{"formula": "BaAl₂Te₄", "sg": "P4/nbm", "case": "substitutional Mg impurity at the Al site (Mg_Al), Wyckoff 2d, x = 0.75, y = 0.25, z = 0.5", "xc": "r2SCAN+rVV10 with HSE06 band edges", "remark": "further charges may be stable", "trap level E_t − E_v (0/−) [eV]": 0.38, "trap depth E_c − E_t (0/−) [eV]": 1.87}
{"formula": "AgZn₂InS₄", "sg": "I4̄2m", "case": "S vacancy (V_S)", "xc": "DD-RSH-CAM", "trap level E_t − E_v (2+/0) [eV]": 1.22, "trap depth E_c − E_t (2+/0) [eV]": 1.53}